Calculated properties

Within DFT (r2SCAN), tetragonal CaAu2GaAl (P4/nmm) is found to have a states at the Fermi level per eV per atom of its element (Ca 3d) of 0.41, a states at the Fermi level per eV per atom of its element (Au 5d) of 0.097, a states at the Fermi level per eV per atom of its element (Ga 4s) of 0.051, a states at the Fermi level per eV per atom of its element (Ga 4p) of 0.56 and a states at the Fermi level per eV per atom of its element (Al 3p) of 0.46.
Within DFT (r2SCAN), tetragonal V3RhIr2 (P4/mmm) is found to have a states at the Fermi level per eV per atom of its element (V 3d) of 1.19, a states at the Fermi level per eV per atom of its element (Rh 4d) of 0.37 and a states at the Fermi level per eV per atom of its element (Ir 5d) of 0.36.
Within DFT (r2SCAN), HfNiSi2 (Immm) is found to have a states at the Fermi level per eV per atom of its element (Hf 5d) of 0.66, a states at the Fermi level per eV per atom of its element (Ni 3d) of 0.63 and a states at the Fermi level per eV per atom of its element (Si 3p) of 0.22.
Within DFT (r2SCAN), MgIn8Sn2 (C2/m) is found to have a states at the Fermi level per eV per atom of its element (In 5s) of 0.090, a states at the Fermi level per eV per atom of its element (In 5p) of 0.29, a states at the Fermi level per eV per atom of its element (Sn 5s) of 0.070 and a states at the Fermi level per eV per atom of its element (Sn 5p) of 0.35.
orthorhombic LaYRhPt (Amm2) was studied in DFT (r2SCAN), where its states at the Fermi level per eV per atom of its element (La 5d) equals 0.60, its states at the Fermi level per eV per atom of its element (La 4f) equals 0.062, its states at the Fermi level per eV per atom of its element (Y 4d) equals 0.69, its states at the Fermi level per eV per atom of its element (Rh 4d) equals 0.20 and its states at the Fermi level per eV per atom of its element (Pt 5d) equals 0.096.
Within DFT (r2SCAN), monoclinic Ti6C3ON2 (C2/m) is found to have a states at the Fermi level per eV per atom of its element (Ti 3d) of 0.55, a states at the Fermi level per eV per atom of its element (C 2p) of 0.065, a states at the Fermi level per eV per atom of its element (O 2p) of 0.094 and a states at the Fermi level per eV per atom of its element (N 2p) of 0.084.
Within DFT (r2SCAN), tetragonal LuFe2B2 (I4/mmm) is found to have a states at the Fermi level per eV per atom of its element (Lu 5d) of 0.28, a states at the Fermi level per eV per atom of its element (Lu 4f) of 0.008, a states at the Fermi level per eV per atom of its element (Fe 3d) of 0.38 and a states at the Fermi level per eV per atom of its element (B 2p) of 0.21.
Within DFT (r2SCAN), Ca2Pt2InGa3 (Cm) is found to have a states at the Fermi level per eV per atom of its element (Ca 3d) of 0.31, a states at the Fermi level per eV per atom of its element (Pt 5d) of 0.20, a states at the Fermi level per eV per atom of its element (In 5s) of 0.055, a states at the Fermi level per eV per atom of its element (In 5p) of 0.42, a states at the Fermi level per eV per atom of its element (Ga 4s) of 0.054 and a states at the Fermi level per eV per atom of its element (Ga 4p) of 0.41.